Simulation summary

Q: What does r2SCAN give for InTlAs₂P₄Se₁₂ (space group P1)?
A: The unit cell volume (20 atoms) is 558.3 Å³.

Task: estimate the r2SCAN result for Fe₂Na₄O₅ (space group C2/m).
Answer: unit cell volume 304.7 Å³ and number of formula units Z 2